Y2Pt4Al3Si in No. 115 was studied in r2SCAN meta-GGA, where its energy above the convex hull equals 28 meV per atom, its cohesion energy equals 5.84 eV per atom, its electronic DOS g(EF) equals 0.33 per eV per atom, its bare Sommerfeld coefficient equals 7.7 mJ/(mol K²), its calculated density equals 9.92 g/cm3 and its DFT+SOC formation energy equals -1.184 eV per atom.
Within PBEsol+DMFT, Ti4Sn2CP in No. 164 (superlattice with a 1 + 1 repeat) is found to have an electronic heat capacity coefficient of 11.776 mJ/(mol K²).